r2SCAN+U predicts that Al3MnLi3O7 [P21, monoclinic] has a ρ_calc of 3.03 g cm⁻³ and a formation energy with respect to competing phases of 25 meV atom⁻¹.

DFT-r2SCAN gives KCsGeF6 [P312, trigonal] an absolute value of eQV_zz/h at the potassium nucleus of 4.58 MHz, a highest pure quadrupole resonance frequency of potassium of 2.29 MHz, a main component V_zz of the EFG tensor at Ge of 0.36 ×10²¹ V/m², an EFG asymmetry (Ge) of 0.00, an absolute value of eQV_zz/h at the germanium nucleus of 1.69 MHz and a highest pure quadrupole resonance frequency of germanium of 0.282 MHz.

r2SCAN+rVV10 predicts that Th2AcLaAs4 [P2/m, monoclinic] has a main component V_zz of the EFG tensor at La of -1.39 ×10²¹ V/m², an EFG asymmetry (La) of 0.30, an absolute value of eQV_zz/h at the lanthanum nucleus of 6.90 MHz, a highest pure quadrupole resonance frequency of lanthanum of 1.47 MHz, a main component V_zz of the EFG tensor at Ac of -4.04 ×10²¹ V/m² and an EFG asymmetry (Ac) of 0.48.

r2SCAN with HSE06 band edges predicts that F on S's site in Cu2CdGeTe2S2 [C2] (in the growth that favours it most) has a defect formation energy E^f for a mid-gap Fermi level of 1.21 eV.

r2SCAN+rVV10 predicts that P63/mmc WB2(0001) on Fm-3m TiN(100), fit 2 has a separation work of 2.94 J/m2, a smallest cross-interface atomic separation of 2.25 Å and a CPD of 2.06 eV.

r2SCAN+U predicts that CrRb3F7(100) [P4/mbm, tetragonal] (Rb-terminated, with F beneath) has a surface relaxation Δz of the outer Rb atoms (relative to the slab center, outward positive) of -0.14 Å.

DFT-r2SCAN predicts that marcasite-type RuSb2(010) [Pnnm, orthorhombic] (Sb-terminated, with Ru beneath) has an isotropic part of the surface stress tensor (positive for tension) of 0.4 N/m.

DFT-r2SCAN predicts that La8Ge5Bi [I-4, tetragonal] has an average net Bader charge per La atom of 1.38 e, an average net Bader charge per Ge atom of -1.89 e and an average net Bader charge per Bi atom of -1.61 e.

r2SCAN+U predicts that SrCo3C4O12 [R3, rhombohedral] has a second-order elastic constant C11 of 203 GPa, a second-order elastic constant C12 of 117 GPa, a second-order elastic constant C13 of 77.4 GPa, a second-order elastic constant C33 of 124 GPa, a second-order elastic constant C44 of 32.1 GPa and a second-order elastic constant C14 of 19.8 GPa.

r2SCAN+rVV10 predicts that In4SbP3 [Amm2] has a shear modulus G of 30 GPa and an E of 77 GPa.

DFT-r2SCAN predicts that YScGe [P-62m] has a volume of 23.1 Å³/atom.

DFT-r2SCAN predicts that FeSrLi3N3 [R-3, rhombohedral] has a formation energy from the elements of -0.61 eV/atom.

DFT-r2SCAN gives Ni4HfB4 [P42/nmc, tetragonal] a density of states at the Fermi energy including spin-orbit interaction of 0.45 per eV per atom and a cohesive energy E_c including the spin-orbit interaction of 5.87 eV/atom.

DFT-r2SCAN gives La5Si2C2 [Pbam, orthorhombic] a ρλ product along the least favorable axis of 170 ×10⁻¹⁶ Ω m².

HSE12 predicts that GaTlSeTe [R3m, rhombohedral] has a calculated minimum direct band gap of 0.262 eV.

derived from first-order quasi-harmonic phonons in HSE06 (with r2SCAN's k-mesh correction) predicts that calcite-type ScBO3 [R-3c, rhombohedral] has a HSE06 thermoelastic relaxation strength Δ at 300 K of 4.50 parts per thousand.

r2SCAN+rVV10 predicts that P-6m2 WC(10-10) on Pm-3m HfRu(100) has a separation work of 5.03 J/m2, a smallest cross-interface atomic separation of 2.17 Å and a CPD of 1.03 eV.

DFT-r2SCAN gives NaC2O2 [P21/c, monoclinic] (T = 300 K) a third- to second-order force ratio F_3/F_2 in percent at classical thermal displacements of 13 and a percentage of lattice thermal conductivity from wave-like tunnelling of 23.

r2SCAN+U gives ZnNiGaO4 [C2/c] an upper limit of the phonon spectrum of 691 1/cm, an average phonon frequency ⟨ω⟩ of 378 1/cm, a Debye temperature from the mean phonon frequency of 726 K, a width of the widest forbidden frequency range between phonon bands of 0 1/cm, a zero-point energy of 70.3 meV atom⁻¹ and a constant-volume specific heat capacity at 298 K of 0.506 J g⁻¹ K⁻¹.

DFT-r2SCAN gives the largely disordered AgZn/amorphous Al2O3 interface, with 4.5 O/nm² at the interface (remark: a learned potential made the glass; this method failed its lab check) an effective work function of 5.447 eV.

rev-vdW-DF2 gives Hf2Si [I4/mcm, tetragonal] a softest optical mode frequency at q = 0 (negative if unstable) of 113.9 1/cm.

DFT-r2SCAN gives Sc8KSe6S6 [P-3m1, trigonal] a ρ_calc of 3.19 g cm⁻³, a formation energy with respect to competing phases of 53 meV atom⁻¹, an atomisation energy per atom of 5.16 eV/atom and a Fermi-level density of states of 0.30 per eV per atom.

MACE-MPA-0 (machine-learned potential) predicts that Na4RbCsAs2 [Pmm2, orthorhombic] has a formation energy from the elements of -0.37 eV/atom.

r2SCAN+rVV10 predicts that C10H4O9Sr2 [C2/c, monoclinic] has a formation energy from the elements of -1.21 eV/atom.